When SrMn2F6 [Pnma] is calculated with r²SCAN+U+rVV10, the bulk elastic modulus is 80 GPa.
When C$_{8}$H$_{18}$N$_{2}$S [P-1, triclinic] is calculated with r²SCAN+rVV10, the bulk modulus divided by modulus of rigidity is 1.64, the speed of sound (longitudinal) is 3.74 km/s, the transverse sound velocity is 2.17 km/s, the average speed of sound is 2.41 km/s, the θ$_{Debye}$ is 351 K and the amorphous limit of the lattice thermal conductivity is 1.1 W/m-K.
When lanthanum silicon zirconium oxide glass (La$_{0.41}$Si$_{0.4}$Zr$_{0.19}$O$_{1.795}$) is calculated with r2SCAN meta-GGA (remark: a learned potential made the glass), the static relative permittivity is 16.856.
When FeBiSbO$_{6}$ [P312, trigonal] (calculated at 300 K) is calculated with r²SCAN+U (remark: metallic, and in good metals electrons carry most of the heat; the lattice part leaves out scattering by electrons, so may be too high), the phononic part of the thermal conductivity for heat flow along the crystallographic a axis is 5.7 W/m-K, the lattice thermal conductivity along the b axis is 5.7 W/m-K and the lattice part of the thermal conductivity along c is 4.3 W/m-K.